Calculated properties

| Crystal | Space group | Method | Average interband ε₂ between 800 and 2500 nm |
|---|---|---|---|
| ZnCuRhSc | I-4m2 | r2SCAN meta-GGA | 29 |
| Al4V2Hf | I4/mmm | r2SCAN meta-GGA | 31 |
| ZrTiCSe | P-6m2 | r2SCAN meta-GGA | 33 |
| Pt4LaSi | Cmcm | r2SCAN meta-GGA | 40 |
| CdNaFr2F6 | Fm-3m | r2SCAN meta-GGA | 1.0 |
| Au5Sb | P-62m | r2SCAN meta-GGA | 46 |
| Rh3MnV2 | Cmmm | r2SCAN meta-GGA | 46 |
| Zr4PTe4 | C2/m | r²SCAN+rVV10 | 9.1 |
| Al2ZnRh4Fe | P4/mmm | r2SCAN meta-GGA | 22 |
| Hf2Zn3Ga | Fmmm | r2SCAN meta-GGA | 24 |
| CoHf6Si2 | P-62m | r2SCAN meta-GGA | 32 |
| AlTiSb | I4/mmm | r2SCAN meta-GGA | 21 |
| In3CoSc4 | P4/mmm | r2SCAN meta-GGA | 25 |
| Ir3Cr2Mg | P4/mmm | r2SCAN meta-GGA | 61 |
| SnAu6Ag | P-6m2 | r2SCAN meta-GGA | 51 |
| Ni6ZnAl8 | R-3 | r2SCAN meta-GGA | 18 |
| Y4ZrSb5 | I4/m | r²SCAN+rVV10 | 9.5 |
| Ru2La2CP2 | C2/m | r2SCAN meta-GGA | 24 |
| Y2ScZnC | P4/mmm | r2SCAN meta-GGA | 18 |
| Au3AgSi | Amm2 | r2SCAN meta-GGA | 57 |
| MnPdAu2 | P4/mmm | r2SCAN meta-GGA | 24 |
| SnCu5P | P4/mmm | r2SCAN meta-GGA | 26 |
| Ag4Au3 | Immm | r2SCAN meta-GGA | 18 |
| Rh2CoScB | P4/mmm | r2SCAN meta-GGA | 21 |
| Sn4Cu2TiZr | P4mm | r2SCAN meta-GGA | 30 |
| Zn3Au4Cu2 | C2/m | r2SCAN meta-GGA | 37 |
| Ce3Ga4Cl | I4/mcm | r2SCAN meta-GGA | 27 |
| SrMg2Ga4 | Immm | r2SCAN meta-GGA | 16 |
| SrMgZrPt2 | I-4m2 | r2SCAN meta-GGA | 26 |
| ordered Mg0.8Zn0.2Pd3 | P4/mmm | r2SCAN meta-GGA | 34 |
| RhIr2Pt | P4mm | r2SCAN meta-GGA | 94 |
| CuRh2Ba2 | Immm | r2SCAN meta-GGA | 22 |